## Y2CoGa8 in P4/mmm
r²SCAN, from the Fermi surface results
average Drude plasma frequency: 5.04 eV